## FeCo3 (P-6m2, hexagonal)
GGA-PBEsol results
net magnetic moment μ: 1.7 μ_B/atom